Simulation summary

crystal & symmetry & functional & unit cell volume [Å³] & number of atoms in the cell \\
\hline
CoNi3Ge2 & P4mm & r²SCAN-L & 72.96 & 6 \\